Calculated properties

According to r2SCAN meta-GGA, Hf2FePtBi2 (I-42d, #122) (T = 300 K) has a lattice thermal conductivity of 6.7 W/(m K), an isotopically pure lattice thermal conductivity of 6.8 W/(m K), a lattice thermal conductivity in 100 nm grains of 4.1 W/(m K), a lattice thermal diffusivity of 3.6 mm²/s, an isochoric heat capacity of 1.89 MJ/(m³ K) and a heat capacity weighted anharmonic linewidth percent of frequency of 0.74.
At the r²SCAN+rVV10 level, Sc2GeBr2 (R-3m, #166) (T = 300 K) shows a lattice thermal conductivity (a) of 9.0 W/(m K), a lattice thermal conductivity (b) of 9.0 W/(m K) and a lattice thermal conductivity (c) of 0.97 W/(m K).
According to r2SCAN meta-GGA, Ba2CaSeO6 (Fm-3m, #225) (T = 600 K) has a lattice thermal conductivity of 3.4 W/(m K), an isotopically pure lattice thermal conductivity of 3.4 W/(m K), a lattice thermal conductivity in 100 nm grains of 2.7 W/(m K), a lattice thermal diffusivity of 1.2 mm²/s, an isochoric heat capacity of 2.81 MJ/(m³ K) and a heat capacity weighted anharmonic linewidth percent of frequency of 2.9.
At the r2SCAN meta-GGA level, Ca2YNbO6 (P2_1/c, #14) (T = 300 K) shows a lattice thermal conductivity of 2.7 W/(m K), an isotopically pure lattice thermal conductivity of 2.7 W/(m K), a lattice thermal conductivity in 100 nm grains of 2.3 W/(m K), a lattice thermal diffusivity of 1.1 mm²/s, an isochoric heat capacity of 2.54 MJ/(m³ K) and a heat capacity weighted anharmonic linewidth percent of frequency of 3.8.
At the r2SCAN meta-GGA level, Al2CO (R-3m, #166) (T = 300 K) shows a lattice thermal conductivity of 16 W/(m K), an isotopically pure lattice thermal conductivity of 16 W/(m K), a lattice thermal conductivity in 100 nm grains of 12 W/(m K), a lattice thermal diffusivity of 5.7 mm²/s, an isochoric heat capacity of 2.77 MJ/(m³ K) and a heat capacity weighted anharmonic linewidth percent of frequency of 1.4.
At the r2SCAN meta-GGA level, GaCrSe3 (Pnma, #62) (T = 300 K) shows a lattice thermal conductivity (a) of 5.2 W/(m K), a lattice thermal conductivity (b) of 19 W/(m K) and a lattice thermal conductivity (c) of 5.8 W/(m K).
At the r2SCAN meta-GGA level, SrZnAs2O7 (P2_1/c, #14) (T = 600 K) shows a lattice thermal conductivity of 1.4 W/(m K), an isotopically pure lattice thermal conductivity of 1.4 W/(m K), a lattice thermal conductivity in 100 nm grains of 1.2 W/(m K), a lattice thermal diffusivity of 0.49 mm²/s, an isochoric heat capacity of 2.74 MJ/(m³ K) and a heat capacity weighted anharmonic linewidth percent of frequency of 5.4.
According to r2SCAN meta-GGA, LaNbO4 (P2/c) (at 300 K) has a lattice thermal conductivity of 5.0 W/(m K), an isotopically pure lattice thermal conductivity of 5.0 W/(m K), a lattice thermal conductivity in 100 nm grains of 3.7 W/(m K), a lattice thermal diffusivity of 2.1 mm²/s, an isochoric heat capacity of 2.34 MJ/(m³ K) and a heat capacity weighted anharmonic linewidth percent of frequency of 2.4.